Computed values

amorphous Si50Y32Al18 oxide was studied in r²SCAN+rVV10 (remark: a learned potential made the glass; this method failed its lab check; its conductivities tend to be low), where its vibrational thermal conductivity at 600 K in the Allen–Feldman model equals 0.938 W m-1 K-1. a-Al0.91Si0.09O1.545 was studied in r²SCAN+rVV10 (remark: a learned potential made the glass; this method failed its lab check; its conductivities tend to be low), where its vibrational thermal conductivity at 600 K in the Allen–Feldman model equals 1.89 W m-1 K-1. a-Ag18Te82 was studied in r²SCAN+rVV10 (remark: a learned potential made the glass; this method failed its lab check; its conductivities tend to be low), where its vibrational thermal conductivity at 100 K in the Allen–Feldman model equals 0.165 W m-1 K-1, its vibrational thermal conductivity at 150 K in the Allen–Feldman model equals 0.171 W m-1 K-1, its vibrational thermal conductivity at 200 K in the Allen–Feldman model equals 0.174 W m-1 K-1, its vibrational thermal conductivity at 250 K in the Allen–Feldman model equals 0.175 W m-1 K-1, its vibrational thermal conductivity at 400 K in the Allen–Feldman model equals 0.176 W m-1 K-1 and its vibrational thermal conductivity at 500 K in the Allen–Feldman model equals 0.176 W m-1 K-1. a-Ti0.85Bi0.1W0.05O2 was studied in r²SCAN+rVV10 (remark: a learned potential made the glass; this method failed its lab check; its conductivities tend to be low), where its vibrational thermal conductivity at 600 K in the Allen–Feldman model equals 1.27 W m-1 K-1. a-Si0.65N0.35 (2.270 g/cc) was studied in r²SCAN+rVV10 (remark: a learned potential made the glass; this method failed its lab check; its conductivities tend to be low), where its vibrational thermal conductivity at 100 K in the Allen–Feldman model equals 0.380 W m-1 K-1, its vibrational thermal conductivity at 150 K in the Allen–Feldman model equals 0.544 W m-1 K-1, its vibrational thermal conductivity at 200 K in the Allen–Feldman model equals 0.651 W m-1 K-1, its vibrational thermal conductivity at 250 K in the Allen–Feldman model equals 0.721 W m-1 K-1, its vibrational thermal conductivity at 400 K in the Allen–Feldman model equals 0.825 W m-1 K-1 and its vibrational thermal conductivity at 500 K in the Allen–Feldman model equals 0.856 W m-1 K-1. a-Al0.94Zr0.06OxNy (N/(N+O) = 0.12) was studied in r²SCAN+rVV10 (remark: a learned potential made the glass; this method failed its lab check; its conductivities tend to be low), where its vibrational thermal conductivity at 100 K in the Allen–Feldman model equals 0.542 W m-1 K-1, its vibrational thermal conductivity at 150 K in the Allen–Feldman model equals 0.866 W m-1 K-1, its vibrational thermal conductivity at 200 K in the Allen–Feldman model equals 1.12 W m-1 K-1, its vibrational thermal conductivity at 250 K in the Allen–Feldman model equals 1.31 W m-1 K-1, its vibrational thermal conductivity at 400 K in the Allen–Feldman model equals 1.62 W m-1 K-1 and its vibrational thermal conductivity at 500 K in the Allen–Feldman model equals 1.73 W m-1 K-1. Within r²SCAN+rVV10, amorphous Hf50Al26Zr15La9 oxynitride with 31% N (remark: a learned potential made the glass; this method failed its lab check; its conductivities tend to be low) is found to have a vibrational thermal conductivity at 600 K in the Allen–Feldman model of 0.939 W m-1 K-1. Within r²SCAN+rVV10, a-Ta0.44Si0.31Hf0.25O2.22 (remark: a learned potential made the glass; this method failed its lab check; its conductivities tend to be low) is found to have a vibrational thermal conductivity at 100 K in the Allen–Feldman model of 0.332 W m-1 K-1, a vibrational thermal conductivity at 150 K in the Allen–Feldman model of 0.440 W m-1 K-1, a vibrational thermal conductivity at 200 K in the Allen–Feldman model of 0.517 W m-1 K-1, a vibrational thermal conductivity at 250 K in the Allen–Feldman model of 0.575 W m-1 K-1, a vibrational thermal conductivity at 400 K in the Allen–Feldman model of 0.680 W m-1 K-1 and a vibrational thermal conductivity at 500 K in the Allen–Feldman model of 0.718 W m-1 K-1. Within r²SCAN+rVV10, amorphous La50Zr50 oxynitride with 25% N (remark: a learned potential made the glass; this method failed its lab check; its conductivities tend to be low) is found to have a vibrational thermal conductivity at 100 K in the Allen–Feldman model of 0.421 W m-1 K-1, a vibrational thermal conductivity at 150 K in the Allen–Feldman model of 0.565 W m-1 K-1, a vibrational thermal conductivity at 200 K in the Allen–Feldman model of 0.664 W m-1 K-1, a vibrational thermal conductivity at 250 K in the Allen–Feldman model of 0.730 W m-1 K-1, a vibrational thermal conductivity at 400 K in the Allen–Feldman model of 0.829 W m-1 K-1 and a vibrational thermal conductivity at 500 K in the Allen–Feldman model of 0.858 W m-1 K-1. Within r²SCAN+rVV10, amorphous In49Sn37Si14 oxide (remark: a learned potential made the glass; this method failed its lab check; its conductivities tend to be low) is found to have a vibrational thermal conductivity at 100 K in the Allen–Feldman model of 0.399 W m-1 K-1, a vibrational thermal conductivity at 150 K in the Allen–Feldman model of 0.523 W m-1 K-1, a vibrational thermal conductivity at 200 K in the Allen–Feldman model of 0.608 W m-1 K-1, a vibrational thermal conductivity at 250 K in the Allen–Feldman model of 0.667 W m-1 K-1, a vibrational thermal conductivity at 400 K in the Allen–Feldman model of 0.759 W m-1 K-1 and a vibrational thermal conductivity at 500 K in the Allen–Feldman model of 0.787 W m-1 K-1. a-Si0.78La0.22O1.89 was studied in r²SCAN+rVV10 (remark: a learned potential made the glass; this method failed its lab check; its conductivities tend to be low), where its vibrational thermal conductivity at 600 K in the Allen–Feldman model equals 0.845 W m-1 K-1. amorphous Ge18Ga5Te77 was studied in r²SCAN+rVV10 (remark: a learned potential made the glass; this method failed its lab check; its conductivities tend to be low), where its vibrational thermal conductivity at 600 K in the Allen–Feldman model equals 0.129 W m-1 K-1. Within r²SCAN+rVV10, a-In11Sb12Te77 (remark: a learned potential made the glass; this method failed its lab check; its conductivities tend to be low) is found to have a vibrational thermal conductivity at 600 K in the Allen–Feldman model of 0.147 W m-1 K-1. Within r²SCAN+rVV10, a-Si0.56H0.29N0.15 (2.368 g/cc) (remark: a learned potential made the glass; this method failed its lab check; its conductivities tend to be low) is found to have a vibrational thermal conductivity at 600 K in the Allen–Feldman model of 0.727 W m-1 K-1. a-Si0.88N0.12 (2.424 g/cc) was studied in r²SCAN+rVV10 (remark: a learned potential made the glass; this method failed its lab check; its conductivities tend to be low), where its vibrational thermal conductivity at 600 K in the Allen–Feldman model equals 0.863 W m-1 K-1. Within r²SCAN+rVV10, a-As26Ge40Se34 (remark: a learned potential made the glass; this method failed its lab check; its conductivities tend to be low) is found to have a vibrational thermal conductivity at 600 K in the Allen–Feldman model of 0.207 W m-1 K-1. Within r²SCAN+rVV10, a-Si0.64H0.27N0.09 (2.388 g/cc) (remark: a learned potential made the glass; this method failed its lab check; its conductivities tend to be low) is found to have a vibrational thermal conductivity at 100 K in the Allen–Feldman model of 0.370 W m-1 K-1, a vibrational thermal conductivity at 150 K in the Allen–Feldman model of 0.486 W m-1 K-1, a vibrational thermal conductivity at 200 K in the Allen–Feldman model of 0.556 W m-1 K-1, a vibrational thermal conductivity at 250 K in the Allen–Feldman model of 0.601 W m-1 K-1, a vibrational thermal conductivity at 400 K in the Allen–Feldman model of 0.666 W m-1 K-1 and a vibrational thermal conductivity at 500 K in the Allen–Feldman model of 0.685 W m-1 K-1. Within r²SCAN+rVV10, a-Ti0.43Nb0.36Ta0.21O2.285 (remark: a learned potential made the glass; this method failed its lab check; its conductivities tend to be low) is found to have a vibrational thermal conductivity at 100 K in the Allen–Feldman model of 0.419 W m-1 K-1, a vibrational thermal conductivity at 150 K in the Allen–Feldman model of 0.593 W m-1 K-1, a vibrational thermal conductivity at 200 K in the Allen–Feldman model of 0.720 W m-1 K-1, a vibrational thermal conductivity at 250 K in the Allen–Feldman model of 0.812 W m-1 K-1, a vibrational thermal conductivity at 400 K in the Allen–Feldman model of 0.967 W m-1 K-1 and a vibrational thermal conductivity at 500 K in the Allen–Feldman model of 1.02 W m-1 K-1. a-Ti0.49Ge0.34Al0.17O1.915 was studied in r²SCAN+rVV10 (remark: a learned potential made the glass; this method failed its lab check; its conductivities tend to be low), where its vibrational thermal conductivity at 600 K in the Allen–Feldman model equals 1.15 W m-1 K-1. Within r²SCAN+rVV10, a-Se0.5Te0.3Ge0.2 (remark: a learned potential made the glass; this method failed its lab check; its conductivities tend to be low) is found to have a vibrational thermal conductivity at 600 K in the Allen–Feldman model of 0.126 W m-1 K-1. a-Zn0.35In0.26Si0.26Hf0.13O1.52 was studied in r²SCAN+rVV10 (remark: a learned potential made the glass; this method failed its lab check; its conductivities tend to be low), where its vibrational thermal conductivity at 600 K in the Allen–Feldman model equals 0.768 W m-1 K-1. a-As32In5Se63 was studied in r²SCAN+rVV10 (remark: a learned potential made the glass; this method failed its lab check; its conductivities tend to be low), where its vibrational thermal conductivity at 100 K in the Allen–Feldman model equals 0.137 W m-1 K-1, its vibrational thermal conductivity at 150 K in the Allen–Feldman model equals 0.145 W m-1 K-1, its vibrational thermal conductivity at 200 K in the Allen–Feldman model equals 0.149 W m-1 K-1, its vibrational thermal conductivity at 250 K in the Allen–Feldman model equals 0.151 W m-1 K-1, its vibrational thermal conductivity at 400 K in the Allen–Feldman model equals 0.153 W m-1 K-1 and its vibrational thermal conductivity at 500 K in the Allen–Feldman model equals 0.153 W m-1 K-1. a-As37Se63 was studied in r²SCAN+rVV10 (remark: a learned potential made the glass; this method failed its lab check; its conductivities tend to be low), where its vibrational thermal conductivity at 600 K in the Allen–Feldman model equals 0.151 W m-1 K-1. Within r²SCAN+rVV10, a-As49Se21Te30 (remark: a learned potential made the glass; this method failed its lab check; its conductivities tend to be low) is found to have a vibrational thermal conductivity at 600 K in the Allen–Feldman model of 0.131 W m-1 K-1. Within r²SCAN+rVV10, amorphous Si76Ga24 oxide (remark: a learned potential made the glass; this method failed its lab check; its conductivities tend to be low) is found to have a vibrational thermal conductivity at 100 K in the Allen–Feldman model of 0.409 W m-1 K-1, a vibrational thermal conductivity at 150 K in the Allen–Feldman model of 0.546 W m-1 K-1, a vibrational thermal conductivity at 200 K in the Allen–Feldman model of 0.640 W m-1 K-1, a vibrational thermal conductivity at 250 K in the Allen–Feldman model of 0.707 W m-1 K-1, a vibrational thermal conductivity at 400 K in the Allen–Feldman model of 0.829 W m-1 K-1 and a vibrational thermal conductivity at 500 K in the Allen–Feldman model of 0.874 W m-1 K-1. Within r²SCAN+rVV10, amorphous Al62Hf24Mg14 oxide (remark: a learned potential made the glass; this method failed its lab check; its conductivities tend to be low) is found to have a vibrational thermal conductivity at 600 K in the Allen–Feldman model of 1.32 W m-1 K-1. a-In0.5Zn0.5O1.25 was studied in r²SCAN+rVV10 (remark: a learned potential made the glass; this method failed its lab check; its conductivities tend to be low), where its vibrational thermal conductivity at 100 K in the Allen–Feldman model equals 0.474 W m-1 K-1, its vibrational thermal conductivity at 150 K in the Allen–Feldman model equals 0.609 W m-1 K-1, its vibrational thermal conductivity at 200 K in the Allen–Feldman model equals 0.700 W m-1 K-1, its vibrational thermal conductivity at 250 K in the Allen–Feldman model equals 0.761 W m-1 K-1, its vibrational thermal conductivity at 400 K in the Allen–Feldman model equals 0.851 W m-1 K-1 and its vibrational thermal conductivity at 500 K in the Allen–Feldman model equals 0.877 W m-1 K-1. a-Ge0.73Ga0.18Ta0.09O1.955 was studied in r²SCAN+rVV10 (remark: a learned potential made the glass; this method failed its lab check; its conductivities tend to be low), where its vibrational thermal conductivity at 100 K in the Allen–Feldman model equals 0.348 W m-1 K-1, its vibrational thermal conductivity at 150 K in the Allen–Feldman model equals 0.438 W m-1 K-1, its vibrational thermal conductivity at 200 K in the Allen–Feldman model equals 0.493 W m-1 K-1, its vibrational thermal conductivity at 250 K in the Allen–Feldman model equals 0.531 W m-1 K-1, its vibrational thermal conductivity at 400 K in the Allen–Feldman model equals 0.596 W m-1 K-1 and its vibrational thermal conductivity at 500 K in the Allen–Feldman model equals 0.618 W m-1 K-1. a-Ge24Sb28Se25Te23 was studied in r²SCAN+rVV10 (remark: a learned potential made the glass; this method failed its lab check; its conductivities tend to be low), where its vibrational thermal conductivity at 600 K in the Allen–Feldman model equals 0.159 W m-1 K-1. a-As23Ge37Se40 was studied in r²SCAN+rVV10 (remark: a learned potential made the glass; this method failed its lab check; its conductivities tend to be low), where its vibrational thermal conductivity at 100 K in the Allen–Feldman model equals 0.168 W m-1 K-1, its vibrational thermal conductivity at 150 K in the Allen–Feldman model equals 0.180 W m-1 K-1, its vibrational thermal conductivity at 200 K in the Allen–Feldman model equals 0.186 W m-1 K-1, its vibrational thermal conductivity at 250 K in the Allen–Feldman model equals 0.189 W m-1 K-1, its vibrational thermal conductivity at 400 K in the Allen–Feldman model equals 0.192 W m-1 K-1 and its vibrational thermal conductivity at 500 K in the Allen–Feldman model equals 0.193 W m-1 K-1. a-As45S20Se35 was studied in r²SCAN+rVV10 (remark: a learned potential made the glass; this method failed its lab check; its conductivities tend to be low), where its vibrational thermal conductivity at 600 K in the Allen–Feldman model equals 0.154 W m-1 K-1. a-Ge38S43Sb19 was studied in r²SCAN+rVV10 (remark: a learned potential made the glass; this method failed its lab check; its conductivities tend to be low), where its vibrational thermal conductivity at 100 K in the Allen–Feldman model equals 0.179 W m-1 K-1, its vibrational thermal conductivity at 150 K in the Allen–Feldman model equals 0.195 W m-1 K-1, its vibrational thermal conductivity at 200 K in the Allen–Feldman model equals 0.202 W m-1 K-1, its vibrational thermal conductivity at 250 K in the Allen–Feldman model equals 0.206 W m-1 K-1, its vibrational thermal conductivity at 400 K in the Allen–Feldman model equals 0.211 W m-1 K-1 and its vibrational thermal conductivity at 500 K in the Allen–Feldman model equals 0.212 W m-1 K-1.